When hexagonal PtNi5 (space group P-6m2, No. 187) (biaxially strained by -1.5% in the (0001) plane) is calculated with HSE06 hybrid DFT, the calculated bandgap energy is 0.00 eV.

We ran TASK on β′-molybdenum(VI) oxide (4.5 GPa) and found that its calculated bandgap energy is 2.54 eV. In the lab, MoO3 (Pnma) at ambient pressure shows a band gap of 2.9 eV.

We ran HSE06 hybrid DFT on monoclinic Au4In2Si (space group P2_1/m, No. 11) and found that its calculated bandgap energy is 0.00 eV.

We ran HSE06 hybrid DFT on rhombohedral HgSnBi2 (space group R-3m, No. 166) and found that its calculated bandgap energy is 0.00 eV.

We ran HSE06@PBE on the (11-20) facet of hexagonal lithium sulphide (Li2S) (space group P6_3/mmc, No. 194) (slab thickness = 9.7 Å) and found that its calculated bandgap energy is 4.20 eV.

We ran HSE06 hybrid DFT on trigonal Mg2CdZnO4 (space group P3m1, No. 156) (+2.4% biaxial strain in (0001), no Poisson relaxation) and found that its calculated bandgap energy is 2.24 eV.

When orthorhombic CaMgAgAuZn (space group C222_1, No. 20) is calculated with WC, the calculated bandgap energy is 0.00 eV.

When monoclinic ZrTaSnTe6 (space group Cm, No. 8) is calculated with HSE06 hybrid DFT, the calculated bandgap energy is 0.00 eV.